Computed values

formula  space group  system  theory  remark  result
Sb(0001)/ZrO2(100) (polar orthorhombic hafnia type) interface  -  -  r²SCAN+rVV10  this method failed a lab check: a work of adhesion's change between two substrates  interface separation energy 0.37 J/m2; work of adhesion Wad (at most 2γ_metal) 0.37 J/m2; Young's contact angle 77 °
O7 Si1 V2  P63/m  -  DFT (r2SCAN)  -  distance to the convex hull 52 meV atom⁻¹; crystal binding energy relative to isolated atoms 5.98 eV/atom; mass density 2.74 g/cc
Pr3Ag4Sn4  Immm  -  DFT (r2SCAN)  -  EFG tensor eigenvalue Vzz for Ag -3.07 ×10²¹ V/m²; EFG asymmetry (Ag) 0.39
Au1 Sn1  P-6m2  at the lattice parameters of AuAl  DFT (r2SCAN)  -  density of states within about 0.2 eV of the Fermi energy 0.445 states/eV per atom